MACE-MPA-0 (machine-learned potential) predicts that HgCdTe2 (P-4m2) has a cell volume of 147.6 Å³ and a number of formula units Z of 1.
DFT-LDA gives NiSi (Pmmn) a cell volume of 43.93 Å³ and a number of atoms in the cell of 4.
r²SCAN+U gives NiMn2WO6 (R3) a cell volume (hexagonal axes, 30 atoms) of 334.8 Å³ and a volume per atom of 11.16 Å³.
GGA-PBE predicts that ZnMn2Se4 (Fd-3m) has a cell volume of 1220 Å³, a number of formula units Z of 8 and a volume per atom of 21.79 Å³.
MACE-MPA-0 (machine-learned potential) predicts that BaMg3Ge8O20 (Pm) has a cell volume of 356.0 Å³ and a number of atoms in the cell of 32.
PET-OMat-S (machine-learned potential) predicts that MnNi2 (C2/m) has a cell volume of 138.9 Å³, a number of atoms in the cell of 12 and a volume per atom of 11.58 Å³.
r2SCAN meta-GGA predicts that Fr2PtH2 (I4/mmm) has a cell volume of 277.4 Å³, a number of atoms in the cell of 10 and a volume per atom of 27.74 Å³.
r2SCAN meta-GGA predicts that Mg2GeO4 (Imma) has a cell volume of 289.0 Å³ and a number of atoms in the cell of 28.